Calculations on Ba3NiO5 (I4/mcm) with r2SCAN+U yield a ΔH_f of -2.23 eV/atom.

With r²SCAN, we obtain for Fr2K4Zn2O5 (C2/m) a mean atoms-in-molecules (AIM) charge on Fr of 0.79 e, a mean atoms-in-molecules (AIM) charge on K of 0.80 e, a mean atoms-in-molecules (AIM) charge on Zn of 1.06 e and a mean atoms-in-molecules (AIM) charge on O of -1.38 e.

Calculations on a vanadium disulfide contact to 1L-phosphorene with r2SCAN+rVV10 with HSE06 band edges (remark: this method failed a lab check: a barrier's change between two contacts, against spectra) yield an n-type Schottky barrier of 1.29 eV and a p-type Schottky barrier of 0.227 eV.

With r²SCAN, we obtain for Mn6Ni16As7 (Fm-3m) an unscreened intraband plasma energy of 2.31 eV, a −Re(ε)/Im(ε) at a wavelength of 633 nm of 0.09, an absorptance averaged over the solar spectrum in the opaque limit of 43 %, a visible light transmittance of a 10 nm film of 29 % and an average interband ε₂ between 800 and 2500 nm of 45.

Calculations on TaRuSb (110) (F-43m) on a Rb2P3 (111) (Fmmm) substrate with r2SCAN+rVV10 yield a work of separation of 1.25 J/m2, a closest atomic contact across the interface of 2.25 Å and an interface dipole of 2.69 eV.

With HSE, we obtain for RbPbPS4 (Pnma) a calculated direct gap E_g^dir of 3.31 eV, a calculated E_gap with SO coupling of 3.02 eV and a calculated smallest direct gap including spin–orbit coupling (SOC) of 3.10 eV.

Calculations on Li3Cu2FeO6 (C2/m) with r2SCAN+U yield an energy above the hull (EAH) of 26 meV atom⁻¹ and a ρ of 4.74 g/cm3.

Calculations on GdScS3(001) (Pnma) (terminated by 2 S over S, from the bulk band edges) with HSE yield a surface ionisation energy of 6.28 eV.

With r²SCAN, we obtain for PuAl2 (Fd-3m) a position of the reflectivity dip of 510 nm and a reflectance at the dip of 50 %.

With r²SCAN, we obtain for LaAuGa (Pnma) an imaginary part of the dielectric constant due to interband transitions at 0.5 eV of 30, an imaginary part of the dielectric constant due to interband transitions at 0.75 eV of 36, an imaginary part of the dielectric constant due to interband transitions at 1 eV of 34, an imaginary part of the dielectric constant due to interband transitions at 1.25 eV of 29, an imaginary part of the dielectric constant due to interband transitions at 1.5 eV of 21 and an imaginary part of the dielectric constant due to interband transitions at 2 eV of 18.

With r²SCAN, we obtain for Pt3In2Sn (Cmcm) a ρλ along the worst axis of 17.3 ×10⁻¹⁶ Ω m².

Calculations on Ca7GaMo8O32 (P1) with r2SCANh yield a ΔH_f of -2.60 eV/atom.

Calculations on a (110)-cut slab of ScAuAg (ca. 7 Å thick, outermost silver exchanged for copper) with GGA-PBEsol yield an average nearest-neighbor distance of 2.755 Å, a vertical height h between the lowest and highest atoms of 4.998 Å and a nearest-neighbour separation between a substitutional atom and the host film of 2.634 Å.

With HSE, we obtain for PbCdSe2 (P-4m2) a ΔH_f of -0.55 eV/atom.

Calculations on BaNiO2 (P3121) (spins parallel) with LDA+U yield a maximum local spin moment of 1.554 μ_B.

Calculations on a neutral Pt-on-Ge antisite (site 1 of 3) in Sr2PtZn3Ge4 (P-4m2) (30-atom cell) with HSE yield a N(E) within ~0.4 eV of E_F of 0.316 states/eV per atom.